{"compound": "LaAu3", "space_group": "P63/mmc", "method": "GGA-PBEsol", "cell volume [Å³]": 172.7, "number of atoms in the cell": 8}
{"compound": "Mg6NiO8", "space_group": "Fm-3m", "method": "GGA-PBEsol", "unit cell volume [Å³]": 580.8, "number of formula units Z": 4}
{"compound": "SrCd2Sn2", "space_group": "P21/m", "method": "LDA", "cell volume V (Z = 2) [Å³]": 261.8}
{"compound": "Na4H4TeSSe2", "space_group": "Cm", "method": "HSE", "unit cell volume [Å³]": 493.9, "number of atoms in the cell": 24}
{"compound": "Ba2Ca7B18S36", "space_group": "P-3", "method": "HSE", "unit cell volume (Z = 1) [Å³]": 1376}
{"compound": "VO2", "space_group": "Fm-3m", "method": "MACE-MPA-0 (machine-learned potential)", "unit cell volume (Z = 4) [Å³]": 110.1}
{"compound": "FePdSe4", "space_group": "P-1", "method": "GGA-PBEsol", "unit cell volume (Z = 4) [Å³]": 414.3}
{"compound": "Mg2SiO4", "space_group": "Pmma", "method": "r²SCAN", "cell volume V (Z = 2) [Å³]": 137.9}
{"compound": "Ta", "space_group": "Im-3m", "method": "SCAN", "conventional cell volume (2 atoms) [Å³]": 35.12}
{"compound": "YPdPt4Al2", "space_group": "I4/mmm", "method": "r²SCAN", "cell volume [Å³]": 252.3, "number of formula units Z": 2, "volume per atom [Å³]": 15.77}
{"compound": "beta-USi2", "method": "r²SCAN", "volume of the unit cell [Å³]": 55.35, "number of formula units Z": 1}
{"compound": "PdPt3Ni4Si8", "space_group": "Pm", "method": "GGA-PBE", "cell volume V (16 atoms) [Å³]": 222.0}
{"compound": "La2Ce2TiN5", "space_group": "Immm", "method": "GGA-PBEsol", "unit-cell volume [Å³]": 311.6, "number of formula units Z": 2}
{"compound": "SrPdP", "space_group": "P63/mmc", "method": "PET-OMAD-S (machine-learned potential)", "volume of the unit cell (6 atoms) [Å³]": 128.7}
{"compound": "Hf2S3", "space_group": "R-3m", "method": "r2SCAN+rVV10+SOC", "unit cell volume (hexagonal axes, 15 atoms) [Å³]": 301.0}
{"compound": "Fe2Pt3", "space_group": "Fdd2", "method": "EAM (force field)", "remark": "doubtful", "cell volume (Z = 8) [Å³]": 522.0}
{"compound": "CsSrBi", "space_group": "P4/nmm", "method": "BLYP", "unit-cell volume (6 atoms) [Å³]": 325.0, "volume per atom [Å³]": 54.16}
{"compound": "alpha-ZnAl2S4", "method": "GGA-PBEsol", "cell volume (Z = 8) [Å³]": 993.0}
{"compound": "Hf3SnO8", "space_group": "Cmmm", "method": "GGA-PBE", "cell volume (Z = 2) [Å³]": 264.8}
{"compound": "InAl", "space_group": "Cmmm", "method": "GGA-PBEsol", "cell volume [Å³]": 86.20, "number of formula units Z": 2, "volume per atom [Å³]": 21.55}
{"compound": "Hf5In3N3", "space_group": "R3m", "method": "r²SCAN", "volume of the unit cell (hexagonal axes) [Å³]": 548.5, "number of atoms in the cell": 33}
{"compound": "PbO2", "space_group": "I41/amd", "method": "r²SCAN", "unit-cell volume (Z = 4) [Å³]": 192.1}
{"compound": "V6In2N", "space_group": "Fm-3m", "method": "r²SCAN", "volume of the conventional unit cell [Å³]": 494.7, "number of formula units Z": 4}
{"compound": "TaAgAl", "space_group": "P4/nmm", "method": "GGA-PBEsol", "unit-cell volume [Å³]": 100.6, "number of formula units Z": 2, "volume per atom [Å³]": 16.77}